{"compound": "HgSi2Cl6", "space_group": "R-3", "method": "r2SCAN+D4", "volume of the unit cell (hexagonal axes) [Å³]": 735.5, "number of formula units Z": 3}
{"compound": "Hg2Pb3SnS6", "space_group": "P3m1", "method": "vdW-DF2", "volume of the unit cell [Å³]": 326.3, "number of atoms in the cell": 12}
{"compound": "FeAu8", "space_group": "I4/mmm", "method": "SevenNet-0 (machine-learned potential)", "volume of the unit cell (Z = 2) [Å³]": 316.9}
{"compound": "Ga2Si2O7", "space_group": "C2/c", "method": "r²SCAN", "volume of the unit cell (Z = 4) [Å³]": 485.3}
{"compound": "KLuCoO3", "space_group": "Cmcm", "method": "r2SCAN+U", "volume of the unit cell (Z = 4) [Å³]": 377.3}
{"compound": "ZnAlGaSe3Te", "space_group": "P1", "method": "GGA-PBEsol", "volume of the unit cell [Å³]": 176.1, "number of atoms in the cell": 7}
{"compound": "Mo2CSi", "space_group": "P-6m2", "method": "GGA-PBE", "volume of the unit cell (Z = 1) [Å³]": 50.32}
{"compound": "Mg2Hg3Te5", "space_group": "I-4m2", "method": "PET-OMat-S+D3(BJ) (machine-learned potential)", "volume of the unit cell [Å³]": 684.7, "number of formula units Z": 2, "volume per atom [Å³]": 34.24}
{"compound": "Mg2CdIr9", "space_group": "Imm2", "method": "HSE12", "volume of the unit cell [Å³]": 345.1, "number of formula units Z": 2, "volume per atom [Å³]": 14.38}
{"compound": "LaAuCdAs2", "space_group": "P3m1", "method": "HSE", "volume of the unit cell (Z = 1) [Å³]": 122.3}
{"compound": "Mo4Pt3Ag", "space_group": "Cmm2", "method": "GGA-PBEsol", "volume of the unit cell (16 atoms) [Å³]": 240.9}
{"compound": "low quartz (silicon dioxide)", "method": "GGA-PBEsol", "volume of the unit cell (Z = 3) [Å³]": 116.1, "volume per atom [Å³]": 12.90}
{"compound": "SnPtO4", "space_group": "Cmmm", "method": "WC", "volume of the unit cell [Å³]": 137.6, "number of atoms in the cell": 12}
{"compound": "Sr4LaMn5O15", "space_group": "C2/m", "method": "PBE+U", "volume of the unit cell [Å³]": 584.5, "number of formula units Z": 2, "volume per atom [Å³]": 11.69}
{"compound": "Nb6V", "space_group": "C2/m", "method": "PET-OMat-S (machine-learned potential)", "volume of the unit cell (Z = 2) [Å³]": 247.3}
{"compound": "Bi2OSe2", "space_group": "P4/nmm", "method": "PET-OMat-S+D3(BJ) (machine-learned potential)", "volume of the unit cell (Z = 2) [Å³]": 238.2}
{"compound": "ZrTi2Ge", "space_group": "Cmcm", "method": "r2SCAN+rVV10", "volume of the unit cell [Å³]": 286.4, "number of atoms in the cell": 16}
{"compound": "Sr2WO4", "space_group": "Fmmm", "method": "AM05", "volume of the unit cell (28 atoms) [Å³]": 393.4, "volume per atom [Å³]": 14.05}
{"compound": "BeGaBS4", "space_group": "I222", "method": "HSEsol", "volume of the unit cell (Z = 2) [Å³]": 263.1}
{"compound": "PbCdSiTe4", "space_group": "R3m", "method": "SevenNet-l3i5 (machine-learned potential)", "volume of the unit cell (hexagonal axes, Z = 3) [Å³]": 640.6, "volume per atom [Å³]": 30.50}
{"compound": "Pt12Sn3Pb", "space_group": "Im-3m", "method": "PET-OMAD-S (machine-learned potential)", "volume of the unit cell [Å³]": 519.8, "number of formula units Z": 2}
{"compound": "wurtzite-stannite MgCu2SiSe4", "method": "r²SCAN", "volume of the unit cell [Å³]": 351.2, "number of atoms in the cell": 16}
{"compound": "tribarium tungstate", "space_group": "Fm-3m", "method": "r²SCAN", "volume of the unit cell (Z = 4) [Å³]": 693.6}
{"compound": "bismuth disulfide", "space_group": "C2/m", "method": "PBE+D3", "volume of the unit cell [Å³]": 589.4, "number of atoms in the cell": 24}